{"compound": "NbSnTiO6", "space_group": "P-31c, no. 163", "method": "r2SCAN+U", "energy above hull [meV/atom]": 108, "states at Fermi level [per eV per atom]": 0.20, "unenhanced Sommerfeld coefficient [mJ/(mol K²)]": 4.32, "density [g/cm³]": 5.71, "formation energy with spin-orbit coupling [eV/atom]": -2.660}